First-principles data

When the random-alloy phase of HgTe0.119S0.881 in #154 is calculated with r²SCAN+rVV10, the E_form is -0.22 eV atom⁻¹. When Cmcm ScGe(010) on Cmcm SrSn(010) is calculated with r²SCAN+rVV10, the separation work is 0.82 J/m², the shortest interfacial contact distance is 3.04 angstrom and the contact potential is 0.74 eV. We ran DFT-r2SCAN on ordered SrGa3.5Al0.5 in #115 and found that its electric field gradient Vzz at Sr is 1.96 ×10²¹ V/m², its (Vxx − Vyy)/Vzz at the Sr site is 0.26, its absolute value of eQV_zz/h at the strontium nucleus is 14.4 MHz, its highest NQR transition frequency for Sr is 2.39 MHz, its electric field gradient Vzz at Al is -2.05 ×10²¹ V/m² and its (Vxx − Vyy)/Vzz at the Al site is 0.00. When In2Pt4Pd3 in #12 is calculated with DFT-r2SCAN, the D(EF) with spin-orbit interaction is 0.55 per eV per atom. We ran r²SCAN+rVV10 with HSE06 band edges on Fm-3m lanthanum nitride (100) on a Fm-3m rubidium hexachlorotellurate (100) substrate and found that its VBO (film relative to the substrate) is 1.92 eV and its CBO (film relative to the substrate) is -0.51 eV. We ran r²SCAN, without spin-orbit coupling, over all directions on lutetium(III) telluride in #70 and found that its effective mass of electrons is 0.33 m_0. We ran r²SCAN+rVV10 on Ag2In2Se3S in C2 and found that its electron mass 2° off the a-axis is 0.094 m_0, its electron effective mass at 2° from c* is 0.12 m_0 and its electron effective mass along the b axis is 0.12 m_0. When CaGa2SnO6 in R3 is calculated with DFT-HSE06, the theoretical direct gap Eg^dir is 4.08 eV, the theoretical electronic band gap Eg with SOC included is 3.88 eV and the theoretical spin-orbit-corrected direct band-gap energy is 4.07 eV.